Within r²SCAN, orthorhombic ZrCrSi4C6 (#25) (-1% uniaxial strain along [001]) is found to have a density of states within about 0.4 eV of the Fermi level of 0.142 states/eV per atom, a spin polarisation near the Fermi level of 58.47 %, a largest spin moment on one atom of 2.108 μB, an energy relative to the unstrained cell of 0.908 meV/atom and a uniaxial stress, positive in tension of -2.514 GPa. Within SevenNet-0 (machine-learned potential), tetragonal potassium tellurate (#139) (remark: without LO-TO splitting) is found to have a top optical phonon of 668 cm⁻¹. monoclinic Au3Sb2F18 (#14) was studied in r2SCAN+rVV10, where its bulk modulus equals 29 GPa. monoclinic Ba2NdAlO5 (#4) was studied in HSE06 (remark: 4f levels left out), where its computed band gap equals 5.4 eV. Within HSE06, the O self-interstitial (O_i) in monoclinic Ba2Y2O5 (#12) (remark: further charges may be stable) is found to have a transition level above valence band (0/-2) of 1.96 eV and a transition level below conduction band (0/-2) of 2.39 eV. Within r²SCAN, orthorhombic LaPdZn2Ga (#44) is found to have a reflectance (450 nm) of 52 %, a reflectance (550 nm) of 52 %, a reflectance (633 nm) of 64 % and a reflectance (650 nm) of 65 %. Holes in SrSc2O4 (Cmcm) was studied in HSE06 + spin-orbit coupling, where its highest power factor over relaxation time (300 K) equals 17 ×10¹⁰ W/(m K² s), its highest power factor over relaxation time (600 K) equals 32 ×10¹⁰ W/(m K² s) and its highest power factor over relaxation time (900 K) equals 39 ×10¹⁰ W/(m K² s). Within r2SCAN+rVV10 with HSE06 band edges, a Re atom occupying a Mo lattice site (Re_Mo) in molybdenite (molybdenum disulfide) (#194) (in the growth that favours it most) is found to have a formation energy with Fermi level at valence band top (charge +1) of -0.02 eV, a formation energy with Fermi level at valence band top (charge 0) of 1.05 eV and a formation energy with Fermi level at valence band top (charge -1) of 2.50 eV. Hole transport in orthorhombic Rb2Pt3S4 (#69) was studied in HSE06 + spin-orbit coupling, where its highest power factor over relaxation time (300 K) equals 4.8 ×10¹⁰ W/(m K² s), its highest power factor over relaxation time (600 K) equals 11 ×10¹⁰ W/(m K² s) and its highest power factor over relaxation time (900 K) equals 14 ×10¹⁰ W/(m K² s). tetragonal MgLa2Pt3Sn4 (#115) was studied in HSE06, where its density of states within about 0.4 eV of the Fermi level equals 0.316 states/eV per atom. Within HSE06+D3, rhombohedral Bi2SeS2 (#166) is found to have a computed least direct gap of 1.23 eV, a computed band gap with spin-orbit coupling of 0.46 eV, a density of 7.23 g/cm³ and an energy above competing phases of 52 meV/atom. Within SevenNet-l3i5 (machine-learned potential), Cd4BeS5 (I-4m2) is found to have a shear modulus (Hill average) of 18.30 GPa, a Young's modulus (Hill average) of 49.80 GPa, an elastic constant C11 of 84.85 GPa, an elastic constant C12 of 34.61 GPa, an elastic constant C13 of 53.28 GPa and an elastic constant C33 of 89.71 GPa. orthorhombic calcium metatantalate was studied in GW (G0W0@r2SCAN), where its computed band gap equals 5.6 eV. In the lab, CaTa2O6 (phase not stated) shows a band gap of 4.0 eV. hexagonal Sc4CuAuC2 (#187) was studied in r²SCAN, where its mean Bader basin volume (Sc) equals 10.5 Å³, its mean Bader basin volume (Cu) equals 24.4 Å³, its mean Bader basin volume (Au) equals 27.9 Å³ and its mean Bader basin volume (C) equals 17.9 Å³. orthorhombic Sc2SbS (#62) was studied in r²SCAN, where its computed band gap equals 0.0 eV. Within r²SCAN, Y3RuZn (Fmmm) is found to have a field gradient Vzz (Ru) of -12.1 ×10²¹ V/m², a field gradient's asymmetry (Ru) of 0.35, a quadrupole coupling size (Ru) of 134 MHz, a highest NQR line (Ru) of 39.3 MHz, a field gradient Vzz (Zn) of -0.29 ×10²¹ V/m² and a field gradient's asymmetry (Zn) of 0.89.